Simulation summary

1. NbVRuC in P-6m2: PET-OMAD-S (machine-learned potential) volume of the unit cell (Z = 2) 98.59 Å³
2. Hf5MnSb2 in I4/mcm: r²SCAN volume of the unit cell (Z = 4) 661.8 Å³
3. Cs2KMnF7 in P4/mbm: PBE+U volume of the unit cell (22 atoms) 443.3 Å³, volume per atom 20.15 Å³
4. YHfSb in P4/nmm: WC volume of the unit cell 146.2 Å³, number of atoms in the cell 6, volume per atom 24.37 Å³
5. Ti8In in I4/mmm: r²SCAN volume of the unit cell (Z = 2) 318.7 Å³
6. Y6MgCo2 in Immm: r²SCAN volume of the unit cell 936.7 Å³, number of formula units Z 4
7. RhIrAl2 in Fm-3m: r²SCAN volume of the unit cell 213.1 Å³, number of atoms in the cell 16
8. Al4Te2SeS in R3m: r2SCAN+D3(BJ) volume of the unit cell (hexagonal axes) 649.2 Å³, number of formula units Z 3, volume per atom 27.05 Å³
9. La4Br5Cl in C2/m: r2SCAN+rVV10 volume of the unit cell 616.8 Å³, number of formula units Z 2, volume per atom 30.84 Å³
10. Nb3MnFe8 in R3m: r²SCAN volume of the unit cell (hexagonal axes, 36 atoms) 482.4 Å³, volume per atom 13.40 Å³
11. CaMgOsH6 in F-43m: r²SCAN volume of the unit cell (Z = 4) 334.1 Å³, volume per atom 9.280 Å³
12. Tl2PtTe3O12 in R-3m: r²SCAN volume of the unit cell (hexagonal axes) 773.3 Å³, number of atoms in the cell 54